r2SCAN gives beta-silver orthovanadate a total magnetization of 0.00 μB per formula unit.
TM predicts that CaCe3S4 (Cmmm) (remark: another spin order may be lower) has a total magnetization of 2.82 μB per formula unit.
r2SCAN+rVV10 predicts that Bi2O2Se (Pnma) has a total magnetization of 0.00 μB per formula unit.
PBEsol predicts that Sc2RhIr (Fm-3m) has a total magnetization of 0.00 μB per formula unit.